First-principles data

ThNCl [P4/nmm] | r2SCAN | single-axis rms displacement u_rms (Th, 0 K): 0.027 Å | single-axis rms displacement u_rms (N, 0 K): 0.053 Å | single-axis rms displacement u_rms (Cl, 0 K): 0.059 Å
Cr4InAgSe8 [F-43m] | r2SCAN | single-axis rms displacement u_rms (Ag, 0 K): 0.045 Å | single-axis rms displacement u_rms (In, 0 K): 0.039 Å | single-axis rms displacement u_rms (Cr, 0 K): 0.043 Å | single-axis rms displacement u_rms (Se, 0 K): 0.041 Å
ScYS3 [Pnma] | r2SCAN | single-axis rms displacement u_rms (Y, 0 K): 0.042 Å | single-axis rms displacement u_rms (Sc, 0 K): 0.048 Å | single-axis rms displacement u_rms (S, 0 K): 0.051 Å
SrNaP3O9 [P-1] | r2SCAN | single-axis rms displacement u_rms (Na, 0 K): 0.068 Å | single-axis rms displacement u_rms (Sr, 0 K): 0.041 Å | single-axis rms displacement u_rms (P, 0 K): 0.042 Å | single-axis rms displacement u_rms (O, 0 K): 0.062 Å